{"formula": "Ge2 Mn2 Th1", "sg": "No. 139", "xc": "r2SCAN meta-GGA", "isochoric heat capacity C_V at T = 50 K [J/(mol K)]": 37.0, "isochoric heat capacity C_V at T = 100 K [J/(mol K)]": 81.0, "isochoric heat capacity C_V at T = 200 K [J/(mol K)]": 110.0, "isochoric heat capacity C_V at T = 298 K [J/(mol K)]": 118.0, "isochoric heat capacity C_V at T = 600 K [J/(mol K)]": 123.0, "isochoric heat capacity C_V at T = 1000 K [J/(mol K)]": 124.0}
{"formula": "RhPt6Zn", "sg": "P4/mmm", "xc": "r2SCAN meta-GGA", "distance to the convex hull [meV/atom]": 14, "E_coh per atom [eV atom⁻¹]": 5.32, "Fermi-level density of states [per eV per atom]": 0.99, "γ_band [mJ/(mol K²)]": 18.64, "theoretical density [g/cm3]": 18.64, "SOC-corrected formation energy [eV atom⁻¹]": -0.181}
{"formula": "Y3Te4", "sg": "I4/mmm", "xc": "r2SCAN+rVV10", "distance to the convex hull [meV/atom]": 44, "E_coh per atom [eV atom⁻¹]": 4.93, "Fermi-level density of states [per eV per atom]": 0.29, "γ_band [mJ/(mol K²)]": 4.76, "theoretical density [g/cm3]": 5.70, "SOC-corrected formation energy [eV atom⁻¹]": -1.629}
{"formula": "AuSn with Bi on 1 of 10 Sn sites", "xc": "r2SCAN meta-GGA", "relative volume of formation [%]": 1.28, "formation energy (E_form) [eV/atom]": -0.173, "energy relative to competing phases [eV/atom]": -0.000062}
{"formula": "Ca3 Pd2", "sg": "No. 148", "xc": "r2SCAN meta-GGA", "vib. entropy (50 K) [J/(mol K)]": 30.0, "vib. entropy (100 K) [J/(mol K)]": 82.5, "vib. entropy (200 K) [J/(mol K)]": 156.5, "vib. entropy (298 K) [J/(mol K)]": 204.0, "vib. entropy (600 K) [J/(mol K)]": 289.5, "vib. entropy (1000 K) [J/(mol K)]": 353.0}
{"formula": "Ca5 La1 Tl6", "sg": "No. 65", "xc": "r2SCAN meta-GGA", "distance to the convex hull [meV/atom]": 0.0, "E_coh per atom [eV atom⁻¹]": 2.77, "Fermi-level density of states [per eV per atom]": 0.50, "γ_band [mJ/(mol K²)]": 14.2, "theoretical density [g/cm3]": 7.42, "SOC-corrected formation energy [eV atom⁻¹]": -0.587}
{"formula": "Cu10Sb3 with Pd on 8 of 20 Cu sites", "xc": "r2SCAN meta-GGA", "relative volume of formation [%]": -12.4, "formation energy (E_form) [eV/atom]": -0.166, "energy relative to competing phases [eV/atom]": 0.073}
{"formula": "Cl7 Dy2 K1", "sg": "No. 14", "xc": "r2SCAN+rVV10", "isochoric heat capacity C_V at T = 50 K [J/(mol K)]": 87, "isochoric heat capacity C_V at T = 100 K [J/(mol K)]": 166, "isochoric heat capacity C_V at T = 200 K [J/(mol K)]": 221, "isochoric heat capacity C_V at T = 298 K [J/(mol K)]": 236, "isochoric heat capacity C_V at T = 600 K [J/(mol K)]": 246, "isochoric heat capacity C_V at T = 1000 K [J/(mol K)]": 248}
{"formula": "V2Al", "sg": "Fmmm", "xc": "PBEsol+DMFT", "γ_el [mJ/(mol K²)]": 7.182}
{"formula": "Cu1 Sc1 Si1", "sg": "No. 62", "xc": "r2SCAN meta-GGA", "distance to the convex hull [meV/atom]": 0.0, "E_coh per atom [eV atom⁻¹]": 4.89, "Fermi-level density of states [per eV per atom]": 0.30, "γ_band [mJ/(mol K²)]": 2.10, "theoretical density [g/cm3]": 4.87, "experiment": "density 4.81 g/cm³ (TiNiSi type, X-ray density, X-ray diffraction)"}
{"formula": "Al9 Ni2 Y1", "sg": "No. 141", "xc": "r2SCAN meta-GGA", "distance to the convex hull [meV/atom]": 81, "E_coh per atom [eV atom⁻¹]": 4.18, "Fermi-level density of states [per eV per atom]": 0.44, "γ_band [mJ/(mol K²)]": 12.5, "theoretical density [g/cm3]": 3.96}
{"formula": "arsenopyrite-type RuSbTe", "xc": "r2SCAN meta-GGA", "isochoric heat capacity C_V at T = 50 K [J/(mol K)]": 19.2, "isochoric heat capacity C_V at T = 100 K [J/(mol K)]": 47.4, "isochoric heat capacity C_V at T = 200 K [J/(mol K)]": 66.0, "isochoric heat capacity C_V at T = 298 K [J/(mol K)]": 70.5, "isochoric heat capacity C_V at T = 600 K [J/(mol K)]": 73.8, "isochoric heat capacity C_V at T = 1000 K [J/(mol K)]": 74.4}
{"formula": "In1 Mg14 Zn1", "sg": "No. 123", "xc": "r2SCAN meta-GGA", "distance to the convex hull [meV/atom]": 29, "E_coh per atom [eV atom⁻¹]": 1.75, "Fermi-level density of states [per eV per atom]": 0.39, "γ_band [mJ/(mol K²)]": 14.9, "theoretical density [g/cm3]": 2.47}
{"formula": "Ni2 Ta3", "sg": "No. 139", "xc": "PBEsol+DMFT", "γ_el [mJ/(mol K²)]": 9.205}
{"formula": "Nb1 Pd9 Sb2", "sg": "No. 123", "xc": "r2SCAN meta-GGA", "distance to the convex hull [meV/atom]": 58, "E_coh per atom [eV atom⁻¹]": 4.41, "Fermi-level density of states [per eV per atom]": 0.68, "γ_band [mJ/(mol K²)]": 19.2, "theoretical density [g/cm3]": 11.19, "SOC-corrected formation energy [eV atom⁻¹]": -0.371}
{"formula": "scheelite-type ScVO4", "xc": "DFT (PBEsol)", "frequency of the lowest Γ-point optical mode (negative values denote imaginary frequencies) [cm-1]": 170.9, "linear CTE α_avg (300 K) [ppm/°C]": 6.713, "Grüneisen parameter at 300 K": 1.158, "molar heat capacity at constant pressure and 300 K [J/(mol K)]": 111.00, "entropy at 298.15 K [J/(mol K)]": 102.96, "experiment": "ScVO4 (zircon, I41/amd): linear thermal expansion coefficient 12.95 10⁻⁶/K (along c, 293 to 1473 K, high-temperature XRD)"}